1. CdAg2GeTe2Se2 [C2, No. 5]: r2SCAN unit cell volume 469.3 Å³, number of atoms in the cell 16
2. IrSi [Pm-3m]: MACE-MPA-0 (machine-learned potential) unit cell volume 26.55 Å³, number of formula units Z 1, volume per atom 13.28 Å³
3. Ir2TiSc [Cmmm, No. 65]: rev-vdW-DF2 unit cell volume (8 atoms) 125.2 Å³
4. FeAlBi2O6 [R3, No. 146]: WC (remark: not the ground state) unit cell volume (hexagonal axes) 351.9 Å³, number of atoms in the cell 30
5. Hg2AsF [P-6m2, No. 187]: PBE unit cell volume (4 atoms) 98.54 Å³
6. Pb4SSeTe2 [R3m]: PBEsol unit cell volume (hexagonal axes) 783.0 Å³, number of formula units Z 3, volume per atom 32.62 Å³
7. Zn4CsAs3 [P4/mmm, No. 123]: HSE06 unit cell volume (8 atoms) 190.2 Å³, volume per atom 23.77 Å³
8. Ta2Co [I4/mcm]: EAM (force field) unit cell volume 188.8 Å³, number of atoms in the cell 12, volume per atom 15.73 Å³
9. GeS2 [I-42d, No. 122]: HSE06 unit cell volume 6139 Å³, number of atoms in the cell 72
10. YAlF6 [Imma]: PBE unit cell volume (Z = 4) 627.8 Å³
11. Y2CoTiO6 [R-3]: PET-OMat-S (machine-learned potential) unit cell volume (hexagonal axes, Z = 3) 357.3 Å³
12. rhombohedral NbKO3: PET-OMat-S+D3(BJ) (machine-learned potential) unit cell volume (hexagonal axes) 200.1 Å³, number of formula units Z 3